With PBE+D3(BJ), we obtain for VSnS4 [#12] a cell volume V of 234.1 Å³ and a number of formula units Z of 2. Calculations on ordered LaTe0.5Se0.25S0.25 [#10] with PET-OMAD-S (machine-learned potential) yield a cell volume (8 atoms) of 233.1 Å³. With r2SCAN, we obtain for Ca3Fe2O5 [#71] a unit cell volume (Z = 2) of 247.2 Å³ and a volume per atom of 12.36 Å³. Calculations on VTeO4Cl [P21] with r2SCAN+D4 yield a volume of the unit cell (14 atoms) of 222.5 Å³. With r2SCAN+rVV10, we obtain for Cs2MgTiS4 [#70] a unit cell volume of 2020 Å³ and a number of atoms in the cell of 64. With r2SCAN, we obtain for ScZrCoRh [#216] a unit cell volume (Z = 4) of 268.0 Å³. Calculations on Ru2CoCuAl2 [P4/mmm] with r2SCAN yield a volume of the unit cell (6 atoms) of 74.68 Å³. Calculations on Sr2RhZn3Ga4 [#115] with r2SCAN yield a volume of the conventional unit cell of 198.9 Å³ and a number of atoms in the cell of 10.